Calculated properties

Calculations on intermetallic NaHg2 [#191] with r²SCAN, for the best-conducting or the mean polarisation yield an energy of the first plasmon for the polarisation of highest conductivity or averaged over polarisations of 2.49 eV. Calculations on Na5Li2Hg [P4/nmm] with r²SCAN, for the best-conducting or the mean polarisation yield an energy of the first plasmon for the polarisation of highest conductivity or averaged over polarisations of 6.81 eV.